HSE predicts that sulfur replacing silicon at the interface between NiSi(101) and Si(111) (sheet concentration of 1.95×10¹⁴ atoms/cm²) (remark: an idealized interface; the same calculation in r2SCAN failed its lab check) has an energy with respect to the main interfacial site when replacing Si in the silicon interior of 3.26 eV, an energy change on moving the impurity from the main interface site to a substitutional site in the third atomic layer of Si of 2.44 eV, a relative energy when substituting for Si in the first NiSi atomic layer (main interface site = 0) of 0.00 eV and an energy difference ΔE (Si site in the bulk-like region of NiSi minus main interfacial site) of 2.61 eV.
r²SCAN gives As in place of Si at the interface of Pt2Si(001) on Si(001) (1.69×10¹⁴ per cm²) (remark: the contact is strongly strained; an idealized interface; this method failed its lab check) an energy with respect to the main interfacial site when replacing Si in the silicon interior of 0.23 eV, a substitutional impurity energy in the seventh atomic plane of silicon, referenced to the principal interface site of 0.22 eV, an energy change on moving the impurity from the main interface site to a substitutional site in the third atomic layer of Si of 0.11 eV, an energy change on moving the impurity from the main interface site to a substitutional site in the second atomic layer of Si of 0.10 eV, an energy difference between the Si-substitutional interface site and the main interface site (former minus latter) of 0.14 eV and an energy change on moving the impurity from the main interface site to a substitutional site in the first silicon atomic layer of 0.00 eV.
r²SCAN predicts that Se in place of N at the interface of Pt(001) on GaN(0001) (1.42×10¹⁴ per cm²) (remark: a lone dopant may differ; an idealized interface; this method failed its lab check on Si and Ge) has an energy difference ΔE (N site in the bulk-like region of GaN minus main interfacial site) of 2.23 eV, an energy at the N site in the sixth atomic layer of GaN relative to the main interface site of 1.62 eV, an E(N site, 4th atomic layer of GaN) − E(main interface site) of 1.16 eV and an energy at the N site in the second atomic layer of GaN relative to the main interface site of 0.00 eV.
HSE predicts that interstitial O at the GaP/Si(001) interface (sheet concentration of 1.69×10¹⁴ atoms/cm²) has an energy of the interstitial configuration in the interior of silicon, measured from the primary interface site of 0.20 eV, an interfacial interstitial energy relative to the main interface site of 0.00 eV and an energy of an interstitial in bulk GaP relative to the main interface site of 1.59 eV.
r²SCAN predicts that Cl as an interstitial at the interface of NiGe(010) on Ge(001) (1.55×10¹⁴ per cm²) (remark: another sort of site lies lower; a nearly equal site gives another shift; a lone dopant may differ; an idealized interface; this method failed its lab check) has an energy of the interstitial configuration in the interior of germanium, measured from the primary interface site of 1.71 eV, an interfacial interstitial energy relative to the main interface site of 0.00 eV, an energy change on moving the impurity from the main interface site to a substitutional site in the first germanium atomic layer of -0.77 eV, an energy of an interstitial in bulk NiGe relative to the main interface site of 2.86 eV and an energy difference ΔE (Ge site in the bulk-like region of NiGe minus main interfacial site) of 1.12 eV.
HSE predicts that Se_As at the Al0.5Ga0.5As/GaAs(001) interface (sheet concentration of 1.56×10¹⁴ atoms/cm²) has an energy difference ΔE (As site in the bulk-like region of GaAs minus main interfacial site) of 0.07 eV, a relative energy when substituting for As in the first GaAs atomic layer (main interface site = 0) of 0.04 eV, an energy at the As site in the second atomic layer of Al0.5Ga0.5As relative to the main interface site of 0.00 eV and an energy difference ΔE (As site in the bulk-like region of Al0.5Ga0.5As minus main interfacial site) of -0.02 eV.
HSE gives Pt(110) contact on β-Ga2O3(100) with Ga replaced by Sn at the interface (sheet concentration of 1.89×10¹⁴ atoms/cm²) (remark: a lone dopant may differ; an idealized interface; the same calculation in r2SCAN failed its lab check on Si and Ge) an energy cost of moving the impurity from the main interface site to a substitutional Ga site in the bulk of β-Ga2O3 of 1.81 eV, an energy difference from the main interface site for a dopant replacing Ga in the fourth atomic plane of beta-Ga2O3 of 1.67 eV and a substitutional site energy on the Ga site in the first atomic layer of β-Ga2O3, relative to the main interface site of 0.00 eV.
r²SCAN predicts that Se_Si substitutional defect at the Si(110)/C49-TiSi2(021) interface (sheet concentration of 1.19×10¹⁴ atoms/cm²) (remark: another sort of site lies lower; the contact is strongly strained; an idealized interface; this method failed its lab check) has a substitutional site energy on the Si site in the fourth atomic layer of C49-TiSi2, relative to the main interface site of 0.27 eV and a relative energy of a dopant substituting for Si in bulk C49-TiSi2 (main interface site = 0) of 1.48 eV.